Simulation summary

AlGa3Sr (I4mm, no. 107) / r²SCAN / cell volume V 213.0 Å³ / number of formula units Z 2 / volume per atom 21.30 Å³
CSi3 (R-3m, no. 166) / HSE / cell volume V (hexagonal axes, Z = 6) 352.6 Å³
PrLuO3 (Cmcm) / r²SCAN / cell volume V (20 atoms) 281.8 Å³ / volume per atom 14.09 Å³
pyrite-type magnesium ditelluride / r2SCAN+rVV10 / cell volume V (12 atoms) 349.9 Å³ / volume per atom 29.16 Å³
NbO5As (P4/n, no. 85) / r2SCAN+rVV10 / cell volume V 171.9 Å³ / number of atoms in the cell 14
CdZrCSe (P3m1) / GGA-PBEsol / cell volume V 87.18 Å³ / number of formula units Z 1
TlKI2 (R-3m, no. 166) / GGA-PBEsol / cell volume V (hexagonal axes) 506.2 Å³ / number of atoms in the cell 12
InBiTe2 (R-3m, no. 166) / HSE / cell volume V (hexagonal axes) 405.4 Å³ / number of atoms in the cell 12
Ti4TaRe (C2/m) / r²SCAN / cell volume V 198.7 Å³ / number of formula units Z 2
Pd4V3Ta (I4mm, no. 107) / GGA-PBEsol / cell volume V 231.3 Å³ / number of atoms in the cell 16 / volume per atom 14.46 Å³
CdTlNaF6 (P42nm, no. 102) / r²SCAN / cell volume V (18 atoms) 273.2 Å³
Cu2LaMg2 (I4/mmm, no. 139) / PET-OMat-S (machine-learned potential) / cell volume V (10 atoms) 212.8 Å³
GaRh2Mg (Fm-3m, no. 225) / GGA-PBEsol / cell volume V 220.1 Å³ / number of formula units Z 4
GeCr2SiTe6 (R3, no. 146) / DFT-LDA / cell volume V (hexagonal axes, 30 atoms) 793.2 Å³
AgW (Cmmm, no. 65) / MACE-MPA-0 (machine-learned potential) (remark: doubtful: it relaxed to a cell whose proportions differ from the given one's by over 8%) / cell volume V 66.11 Å³ / number of atoms in the cell 4
BiSb2GaTe6 (Cm, no. 8) / HSE06+D3 / cell volume V 654.7 Å³ / number of atoms in the cell 20
CrWV2 (Fm-3m, no. 225) / r²SCAN / cell volume V (16 atoms) 218.7 Å³
In2La2BaS7 (Pbam, no. 55) / HSE / cell volume V (Z = 2) 593.0 Å³
chalcopyrite zinc tin arsenide / r²SCAN / cell volume V (Z = 4) 404.7 Å³
TaNbMo2 (Fm-3m) / GGA-PBEsol / cell volume V (16 atoms) 260.9 Å³ / volume per atom 16.31 Å³
Pd4Ca4Si3 (C2/c, no. 15) / r²SCAN / cell volume V 874.3 Å³ / number of atoms in the cell 44
FeHfP (Pnma, no. 62) / r²SCAN / cell volume V 168.6 Å³ / number of formula units Z 4
Ga3In5P3Sb5 (Pm, no. 6) / GGA-PBEsol / cell volume V 459.4 Å³ / number of formula units Z 1 / volume per atom 28.71 Å³
SnWTa2S8 (P3m1, no. 156) / vdW-DF3-opt2 / cell volume V 235.8 Å³ / number of atoms in the cell 12